## trigonal V10Si6N (#162)
DFT (r2SCAN) results
electrons per atom (filled shells, V 3d): 4.0
band centre from the Fermi level (filled shells, V 3d): -2.29 eV
electrons per atom (filled shells, Si 3p): 3.0
band centre from the Fermi level (filled shells, Si 3p): -4.04 eV
electrons per atom (filled shells, N 2p): 4.1
band centre from the Fermi level (filled shells, N 2p): -6.07 eV